Calculated properties

rock-salt CaS (Fm-3m)
functional: rSCAN
volume of the unit cell: 184.6 Å³
number of formula units Z: 4

Ru2 Ta1 Ti3 (P4/mmm)
functional: r2SCAN
volume of the unit cell: 92.49 Å³
number of formula units Z: 1

W3Mo3Al2 (R32)
functional: PET-OMAD-S (machine-learned potential)
volume of the unit cell (hexagonal axes): 360.9 Å³
number of formula units Z: 3
volume per atom: 15.04 Å³

Ge3 Hf4 Nb2 Si1 Ta2 (C2)
functional: r2SCAN
volume of the unit cell: 434.6 Å³
number of formula units Z: 2

Cu2 Pb1 Se2 Si1 Te2 (C2)
functional: r2SCAN
volume of the unit cell (Z = 2): 415.2 Å³

O8 Ta3 Ti1 (P4/mmm)
functional: PBE
volume of the unit cell: 123.8 Å³
number of formula units Z: 1

Ag1 F6 Pd1 (P-1)
functional: r2SCAN
volume of the unit cell: 212.6 Å³
number of atoms in the cell: 16

Al3 As3 Ga4 N4 (Imm2)
functional: PET-OMat-S (machine-learned potential)
volume of the unit cell: 434.9 Å³
number of atoms in the cell: 28

Ca1 La1 Pt4 Sn2 (P-6m2)
functional: r2SCAN
volume of the unit cell (Z = 1): 170.2 Å³

B1 N2 Sc1 (R3m)
functional: WC
volume of the unit cell (hexagonal axes): 117.4 Å³
number of formula units Z: 3

AlS (I4/mmm)
functional: TM
volume of the unit cell (Z = 4): 136.0 Å³

O5 P1 Sb1 (C2/c)
functional: r²SCAN+rVV10
volume of the unit cell: 344.4 Å³
number of atoms in the cell: 28
volume per atom: 12.30 Å³

MgMoO4·H2O (P-1)
functional: r2SCAN
volume of the unit cell: 211.7 Å³
number of atoms in the cell: 18

Cu2 Ge1 S2 Te1 (Cm)
functional: r²SCAN+D3(BJ)
volume of the unit cell (Z = 2): 245.7 Å³

Hg1 Pt1 S2 (P21/c)
functional: r2SCAN
volume of the unit cell (Z = 2): 169.2 Å³
volume per atom: 21.15 Å³

Ir1 Rh3 Sc4 (I4/mmm)
functional: r2SCAN
volume of the unit cell (Z = 2): 264.8 Å³

C15 ZrNi2
functional: PBEsol
volume of the unit cell: 324.6 Å³
number of atoms in the cell: 24
volume per atom: 13.53 Å³

Al3 Cu3 Ru2 (P-6m2)
functional: PBEsol
volume of the unit cell: 113.9 Å³
number of formula units Z: 1
volume per atom: 14.23 Å³

Mg1 Pb7 S4 Se4 (Cm)
functional: r2SCAN
volume of the unit cell (32 atoms): 866.8 Å³

Ac1 Au1 Zn1 (P63/mmc)
functional: PBE
volume of the unit cell: 154.6 Å³
number of atoms in the cell: 6
volume per atom: 25.77 Å³

Zn(OH)2·H2O (P1)
functional: r2SCAN
volume of the unit cell: 230.6 Å³
number of atoms in the cell: 24

C14H10ClNO3S (P-1)
functional: r²SCAN+rVV10
volume of the unit cell (Z = 2): 622.8 Å³

C2 Hf3 Te2 (R-3m)
functional: r²SCAN+D4
volume of the unit cell (hexagonal axes): 392.9 Å³
number of atoms in the cell: 21

In1 K1 S2 (C2/c)
functional: B3LYP
volume of the unit cell: 1919 Å³
number of atoms in the cell: 64

Al3 As4 In3 P2 (P3m1)
functional: MACE-MPA-0 (machine-learned potential)
volume of the unit cell (Z = 1): 303.1 Å³

Cd2 I1 P1 (P212121)
functional: r2SCAN
volume of the unit cell (16 atoms): 534.9 Å³

O6 Pb2 Sb1 Y1 (P2/c)
functional: r2SCAN
volume of the unit cell: 288.8 Å³
number of atoms in the cell: 20

Cd3 Mg1 Pd12 (Im-3m)
functional: r2SCAN
volume of the unit cell: 503.0 Å³
number of formula units Z: 2
volume per atom: 15.72 Å³

Co6 Ta1 W1 (P4/mmm)
functional: PBEsol
volume of the unit cell (Z = 1): 90.79 Å³
volume per atom: 11.35 Å³

Hf1 S5 Te1 Ti1 Zr1 (P1)
functional: HSE06+D3(BJ)
volume of the unit cell: 195.7 Å³
number of formula units Z: 1

Hf2Ti2NbC2N3 (Imm2)
functional: r2SCAN
volume of the unit cell: 218.5 Å³
number of formula units Z: 2

Al1 Rh1 Ru1 Si1 (F-43m)
functional: PBEsol
volume of the unit cell: 202.8 Å³
number of formula units Z: 4